First-principles data

ScCrC2 in Pmmn
functional: r2SCAN meta-GGA
transport spin polarization (negative if minority spins dominate): 8 %
lowest intraband plasma frequency over all polarization directions: 1.85 eV
highest Drude plasma frequency along any direction: 3.00 eV
resistivity–mean free path product: 33.6 10⁻¹⁶ Ω m²
best-axis resistivity scaling figure of merit ρ0 × λ: 20.5 10⁻¹⁶ Ω m²
worst-axis ρλ product: 50.4 10⁻¹⁶ Ω m²

Zr3AsTe3 in P6_3/m
functional: r2SCAN+rVV10
transport spin polarization (negative if minority spins dominate): 0.0 %
root mean square Fermi velocity: 2.89 10⁵ m/s
lowest intraband plasma frequency over all polarization directions: 1.46 eV
resistivity–mean free path product: 40.3 10⁻¹⁶ Ω m²
best-axis resistivity scaling figure of merit ρ0 × λ: 21.0 10⁻¹⁶ Ω m²
worst-axis ρλ product: 74.5 10⁻¹⁶ Ω m²

Th3Ir in I-42m
functional: r2SCAN meta-GGA
transport spin polarization (negative if minority spins dominate): 0.0 %
lowest intraband plasma frequency over all polarization directions: 2.07 eV
highest Drude plasma frequency along any direction: 3.02 eV
resistivity–mean free path product: 20.1 10⁻¹⁶ Ω m²
best-axis resistivity scaling figure of merit ρ0 × λ: 13.6 10⁻¹⁶ Ω m²
worst-axis ρλ product: 26.3 10⁻¹⁶ Ω m²

Sr2Pd2In in C2/c
functional: r2SCAN+rVV10
transport spin polarization (negative if minority spins dominate): 0.0 %
root mean square Fermi velocity: 4.51 10⁵ m/s
lowest intraband plasma frequency over all polarization directions: 2.05 eV
resistivity–mean free path product: 38.5 10⁻¹⁶ Ω m²
best-axis resistivity scaling figure of merit ρ0 × λ: 25.8 10⁻¹⁶ Ω m²
worst-axis ρλ product: 55.4 10⁻¹⁶ Ω m²

Cs3Tl5 in C2/c
functional: r2SCAN+rVV10
transport spin polarization (negative if minority spins dominate): 0.0 %
root mean square Fermi velocity: 2.92 10⁵ m/s
lowest intraband plasma frequency over all polarization directions: 0.62 eV
resistivity–mean free path product: 107.9 10⁻¹⁶ Ω m²
best-axis resistivity scaling figure of merit ρ0 × λ: 48.9 10⁻¹⁶ Ω m²
worst-axis ρλ product: 273.7 10⁻¹⁶ Ω m²

TiB in Cmcm
functional: r2SCAN meta-GGA
transport spin polarization (negative if minority spins dominate): 0.0 %

TcRu3Ge4 in P21
functional: r2SCAN meta-GGA
transport spin polarization (negative if minority spins dominate): 0.0 %
lowest intraband plasma frequency over all polarization directions: 1.23 eV
highest Drude plasma frequency along any direction: 2.12 eV
resistivity–mean free path product: 32.8 10⁻¹⁶ Ω m²
best-axis resistivity scaling figure of merit ρ0 × λ: 24.2 10⁻¹⁶ Ω m²
worst-axis ρλ product: 61.9 10⁻¹⁶ Ω m²

Ti7C4O4 in P3m1
functional: r2SCAN+rVV10
transport spin polarization (negative if minority spins dominate): 0.0 %
root mean square Fermi velocity: 3.85 10⁵ m/s
lowest intraband plasma frequency over all polarization directions: 0.33 eV
resistivity–mean free path product: 15.7 10⁻¹⁶ Ω m²
best-axis resistivity scaling figure of merit ρ0 × λ: 10.5 10⁻¹⁶ Ω m²
highest Drude plasma frequency along any direction: 4.42 eV

RbTi2NbBi4 in C2/m
functional: r2SCAN meta-GGA
transport spin polarization (negative if minority spins dominate): 0.0 %
lowest intraband plasma frequency over all polarization directions: 0.33 eV
highest Drude plasma frequency along any direction: 2.86 eV
resistivity–mean free path product: 41.2 10⁻¹⁶ Ω m²
best-axis resistivity scaling figure of merit ρ0 × λ: 24.5 10⁻¹⁶ Ω m²
root mean square Fermi velocity: 3.57 10⁵ m/s

Ca5Tl4F2 in I4/mmm
functional: r2SCAN+rVV10
transport spin polarization (negative if minority spins dominate): 0.0 %
root mean square Fermi velocity: 8.41 10⁵ m/s
lowest intraband plasma frequency over all polarization directions: 1.65 eV
resistivity–mean free path product: 18.8 10⁻¹⁶ Ω m²
best-axis resistivity scaling figure of merit ρ0 × λ: 13.5 10⁻¹⁶ Ω m²
worst-axis ρλ product: 88.6 10⁻¹⁶ Ω m²

L21 ScPd2Ga
functional: r2SCAN meta-GGA
transport spin polarization (negative if minority spins dominate): 0.0 %
lowest intraband plasma frequency over all polarization directions: 6.01 eV
highest Drude plasma frequency along any direction: 6.01 eV
resistivity–mean free path product: 9.5 10⁻¹⁶ Ω m²
best-axis resistivity scaling figure of merit ρ0 × λ: 9.5 10⁻¹⁶ Ω m²
worst-axis ρλ product: 9.5 10⁻¹⁶ Ω m²

YZnGe in P6_3/mmc
functional: r2SCAN meta-GGA
transport spin polarization (negative if minority spins dominate): 0.0 %
lowest intraband plasma frequency over all polarization directions: 1.79 eV
highest Drude plasma frequency along any direction: 2.94 eV
resistivity–mean free path product: 41.3 10⁻¹⁶ Ω m²
best-axis resistivity scaling figure of merit ρ0 × λ: 33.2 10⁻¹⁶ Ω m²
worst-axis ρλ product: 80.9 10⁻¹⁶ Ω m²

Th3Cd2C in Pmmm
functional: r2SCAN meta-GGA
transport spin polarization (negative if minority spins dominate): 0.0 %
lowest intraband plasma frequency over all polarization directions: 2.47 eV
highest Drude plasma frequency along any direction: 3.84 eV
resistivity–mean free path product: 19.3 10⁻¹⁶ Ω m²
best-axis resistivity scaling figure of merit ρ0 × λ: 13.1 10⁻¹⁶ Ω m²
worst-axis ρλ product: 26.5 10⁻¹⁶ Ω m²

TiP-type HfAs in P63/mmc
functional: r2SCAN meta-GGA
transport spin polarization (negative if minority spins dominate): 0.0 %

Sr3Pd2Bi2S in R-3m
functional: r2SCAN meta-GGA
transport spin polarization (negative if minority spins dominate): 0.0 %
lowest intraband plasma frequency over all polarization directions: 0.47 eV
highest Drude plasma frequency along any direction: 4.60 eV
resistivity–mean free path product: 26.0 10⁻¹⁶ Ω m²
best-axis resistivity scaling figure of merit ρ0 × λ: 17.8 10⁻¹⁶ Ω m²
worst-axis ρλ product: 321.7 10⁻¹⁶ Ω m²

Sc3Ru3BAs2 in P-62m
functional: r2SCAN meta-GGA
transport spin polarization (negative if minority spins dominate): 0.0 %

ThIn in Cmcm
functional: r2SCAN meta-GGA
transport spin polarization (negative if minority spins dominate): 8 %
lowest intraband plasma frequency over all polarization directions: 2.41 eV
highest Drude plasma frequency along any direction: 4.23 eV
resistivity–mean free path product: 19.7 10⁻¹⁶ Ω m²
best-axis resistivity scaling figure of merit ρ0 × λ: 11.4 10⁻¹⁶ Ω m²
worst-axis ρλ product: 34.1 10⁻¹⁶ Ω m²

Ir2Pt2Be5 in I4/mmm
functional: r2SCAN+rVV10
transport spin polarization (negative if minority spins dominate): 0.0 %
root mean square Fermi velocity: 8.36 10⁵ m/s
lowest intraband plasma frequency over all polarization directions: 3.04 eV
resistivity–mean free path product: 13.8 10⁻¹⁶ Ω m²
best-axis resistivity scaling figure of merit ρ0 × λ: 10.2 10⁻¹⁶ Ω m²
worst-axis ρλ product: 48.3 10⁻¹⁶ Ω m²

Ca3Hg4Po in P-3m1
functional: r2SCAN meta-GGA
transport spin polarization (negative if minority spins dominate): 0.0 %
lowest intraband plasma frequency over all polarization directions: 0.29 eV
highest Drude plasma frequency along any direction: 3.83 eV
resistivity–mean free path product: 36.4 10⁻¹⁶ Ω m²
best-axis resistivity scaling figure of merit ρ0 × λ: 24.4 10⁻¹⁶ Ω m²
root mean square Fermi velocity: 6.08 10⁵ m/s

La3Pd4Si4 in Immm
functional: r2SCAN meta-GGA
transport spin polarization (negative if minority spins dominate): 0.0 %
lowest intraband plasma frequency over all polarization directions: 2.55 eV
highest Drude plasma frequency along any direction: 3.91 eV
resistivity–mean free path product: 17.3 10⁻¹⁶ Ω m²
best-axis resistivity scaling figure of merit ρ0 × λ: 13.2 10⁻¹⁶ Ω m²
worst-axis ρλ product: 29.8 10⁻¹⁶ Ω m²

NaTcO3 in Pm-3m
functional: r2SCAN meta-GGA
transport spin polarization (negative if minority spins dominate): 0.0 %
lowest intraband plasma frequency over all polarization directions: 4.34 eV
highest Drude plasma frequency along any direction: 4.34 eV
resistivity–mean free path product: 12.4 10⁻¹⁶ Ω m²
best-axis resistivity scaling figure of merit ρ0 × λ: 12.4 10⁻¹⁶ Ω m²
worst-axis ρλ product: 12.4 10⁻¹⁶ Ω m²

YSi3 in I4/mmm
functional: r2SCAN meta-GGA
transport spin polarization (negative if minority spins dominate): 0.0 %
lowest intraband plasma frequency over all polarization directions: 3.63 eV
highest Drude plasma frequency along any direction: 4.37 eV
resistivity–mean free path product: 18.0 10⁻¹⁶ Ω m²
best-axis resistivity scaling figure of merit ρ0 × λ: 16.4 10⁻¹⁶ Ω m²
worst-axis ρλ product: 22.5 10⁻¹⁶ Ω m²

Pt2Te3 in R-3m
functional: r2SCAN+rVV10
transport spin polarization (negative if minority spins dominate): 0.0 %
root mean square Fermi velocity: 6.79 10⁵ m/s
lowest intraband plasma frequency over all polarization directions: 2.33 eV
resistivity–mean free path product: 27.0 10⁻¹⁶ Ω m²
best-axis resistivity scaling figure of merit ρ0 × λ: 21.0 10⁻¹⁶ Ω m²
worst-axis ρλ product: 63.0 10⁻¹⁶ Ω m²

PtTe in R-3m
functional: r2SCAN meta-GGA
transport spin polarization (negative if minority spins dominate): 0.0 %
mean plasma frequency ωp,∥ parallel to the layers: 6.40 eV